cubic Ag4(SO4)Te in #198, holes
functional: HSE06 with spin–orbit coupling
remark: The holes are so heavy that they may hop rather than move in bands, which the calculation assumes
Seebeck coefficient at 300 K and a carrier concentration of 1e+18 cm⁻³: 699 μV/K
Seebeck coefficient at 300 K and a carrier concentration of 1e+19 cm⁻³: 500 μV/K
Seebeck coefficient at 300 K and a carrier concentration of 1e+20 cm⁻³: 302 μV/K
Seebeck coefficient at 300 K and a carrier concentration of 1e+21 cm⁻³: 108 μV/K

orthorhombic MgOs3B4 in #63, electrons
functional: HSE06 with spin–orbit coupling
Seebeck coefficient at 300 K and a carrier concentration of 1e+18 cm⁻³: -1 μV/K
Seebeck coefficient at 300 K and a carrier concentration of 1e+19 cm⁻³: -1 μV/K
Seebeck coefficient at 300 K and a carrier concentration of 1e+20 cm⁻³: 0 μV/K
Seebeck coefficient at 300 K and a carrier concentration of 1e+21 cm⁻³: 2 μV/K

hexagonal BaI2 (barium iodide) in #189, holes
functional: r2SCAN with spin–orbit coupling
Seebeck coefficient at 300 K and a carrier concentration of 1e+18 cm⁻³: 606 μV/K
Seebeck coefficient at 300 K and a carrier concentration of 1e+19 cm⁻³: 409 μV/K
Seebeck coefficient at 300 K and a carrier concentration of 1e+20 cm⁻³: 222 μV/K
Seebeck coefficient at 300 K and a carrier concentration of 1e+21 cm⁻³: 63 μV/K

tetragonal Ba2OTe in #129, holes
functional: HSE06 with spin–orbit coupling
Seebeck coefficient at 300 K and a carrier concentration of 1e+18 cm⁻³: 548 μV/K
Seebeck coefficient at 300 K and a carrier concentration of 1e+19 cm⁻³: 352 μV/K
Seebeck coefficient at 300 K and a carrier concentration of 1e+20 cm⁻³: 172 μV/K
Seebeck coefficient at 300 K and a carrier concentration of 1e+21 cm⁻³: 52 μV/K

tetragonal ADA (ammonium dihydrogen arsenate), holes
functional: HSE06 with spin–orbit coupling
remark: The holes are so heavy that they may hop rather than move in bands, which the calculation assumes
Seebeck coefficient at 300 K and a carrier concentration of 1e+18 cm⁻³: 799 μV/K
Seebeck coefficient at 300 K and a carrier concentration of 1e+19 cm⁻³: 601 μV/K
Seebeck coefficient at 300 K and a carrier concentration of 1e+20 cm⁻³: 403 μV/K
Seebeck coefficient at 300 K and a carrier concentration of 1e+21 cm⁻³: 210 μV/K

orthorhombic ScB2C2 in #55, electrons
functional: r2SCAN with spin–orbit coupling
remark: The undoped crystal's own electrons and holes change the coefficient by 10 μV/K or more up to 10²¹ per cm³ at 300 K, up to 10²¹ at 600 K and up to 10²¹ at 900 K, and the second set's often at heavier doping and lower temperature too. Those values hang on the overlap, and on giving electrons and holes the same relaxation time. r2SCAN can close a real gap
Seebeck coefficient at 300 K and a carrier concentration of 1e+18 cm⁻³: -3 μV/K
Seebeck coefficient at 300 K and a carrier concentration of 1e+19 cm⁻³: -3 μV/K
Seebeck coefficient at 300 K and a carrier concentration of 1e+20 cm⁻³: -3 μV/K
Seebeck coefficient at 300 K and a carrier concentration of 1e+21 cm⁻³: -2 μV/K

alpha-AgGaO2 in R-3m, electrons
functional: HSE06 with spin–orbit coupling
Seebeck coefficient at 300 K and a carrier concentration of 1e+18 cm⁻³: -370 μV/K
Seebeck coefficient at 300 K and a carrier concentration of 1e+19 cm⁻³: -183 μV/K
Seebeck coefficient at 300 K and a carrier concentration of 1e+20 cm⁻³: -54 μV/K

trigonal Bi4As2S3 in #164, electrons
functional: HSE06 with spin–orbit coupling
Seebeck coefficient at 300 K and a carrier concentration of 1e+19 cm⁻³: -135 μV/K
Seebeck coefficient at 300 K and a carrier concentration of 1e+20 cm⁻³: -65 μV/K